DFT results

| compound | space group | method | result |
|---|---|---|---|
| CsCl-type lanthanum monotelluride | - | DFT-PBE | conventional cell volume 61.26 Å³; number of formula units Z 1 |
| Ba2MgTe3 | Pnma | r2SCAN+rVV10 | conventional cell volume (24 atoms) 892.1 Å³; volume per atom 37.17 Å³ |
| TlCa2W2ReO12 | C2/c | DFT-r2SCAN | unit-cell volume 1038 Å³; number of atoms in the cell 72 |
| manganese titanium bromide (MnTi2Br8) | C2/m | r2SCAN+U+rVV10 | unit-cell volume (Z = 2) 613.6 Å³ |
| L12 TaCo3 | Pm-3m | PET-MAD-S 1.6 (machine-learned potential) | conventional cell volume (Z = 1) 46.71 Å³ |
| La4PdPt3Ge4N4 | I-42m | PET-OMat-S (machine-learned potential) | volume of the unit cell (Z = 2) 570.7 Å³ |
| K (potassium metal) | Im-3m | PET-OMat-S (machine-learned potential) | volume of the unit cell 145.7 Å³; number of atoms in the cell 2 |
| potassium zinc phosphide (K4ZnP2) | R-3m | DFT-PBE | cell volume (hexagonal axes) 733.4 Å³; number of formula units Z 3 |
| intermetallic Ti6InBi | Pm-3 | PET-OMAD-S (machine-learned potential) | unit cell volume 141.1 Å³; number of formula units Z 1 |
| cesium potassium chloride (CsK2Cl3) | P-3m1 | DFT-r2SCAN | unit cell volume 208.1 Å³; number of formula units Z 1; volume per atom 34.69 Å³ |
| BaSrHfTiO6 | Pmmm | DFT-PBEsol | conventional cell volume 131.2 Å³; number of formula units Z 1 |
| GeV2O6 | P42/mnm | r2SCAN+U | unit cell volume (Z = 2) 173.5 Å³ |